DFT results

Within r2SCAN meta-GGA, Heᵢ in PdRhLaP (space group Cmcm, no. 63) is found to have a binding energy of one added He atom of -1.54 eV, a volume that one added He atom takes up of 5.5 Å³ and a change of the cell's net moment with one He atom added of 0.00 μB.